DFT results

Y5CoIn2 (space group No. 55) was studied in r²SCAN, where its energy above hull (E_hull) equals 53 meV per atom, its cohesion energy equals 4.14 eV atom⁻¹, its total density of states (TDOS) at EF equals 0.52 per eV per atom, its Sommerfeld parameter γ from the bare DOS at EF equals 9.84 mJ/(mol K²) and its calculated density equals 5.71 g/cc.

IrAgIn4 (space group No. 140) was studied in r²SCAN, where its energy above hull (E_hull) equals 52 meV per atom, its cohesion energy equals 3.41 eV atom⁻¹, its total density of states (TDOS) at EF equals 0.49 per eV per atom, its Sommerfeld parameter γ from the bare DOS at EF equals 6.90 mJ/(mol K²), its calculated density equals 9.91 g/cc and its E_form (SOC) equals -0.145 eV atom⁻¹.

LaAuSi (space group No. 119) was studied in r²SCAN, where its energy above hull (E_hull) equals 39 meV per atom, its cohesion energy equals 4.91 eV atom⁻¹, its total density of states (TDOS) at EF equals 0.55 per eV per atom, its Sommerfeld parameter γ from the bare DOS at EF equals 3.87 mJ/(mol K²), its calculated density equals 8.59 g/cc and its E_form (SOC) equals -0.929 eV atom⁻¹.

Within r²SCAN, MgNb4S8 (space group P63/mmc) is found to have an energy above hull (E_hull) of 0.0 meV per atom, a cohesion energy of 5.31 eV atom⁻¹, a total density of states (TDOS) at EF of 0.35 per eV per atom, a Sommerfeld parameter γ from the bare DOS at EF of 10.7 mJ/(mol K²) and a calculated density of 4.31 g/cc.